DFT results

GaMo (space group #141) by r2SCAN-L -> unit-cell volume 246.9 Å³, number of atoms in the cell 16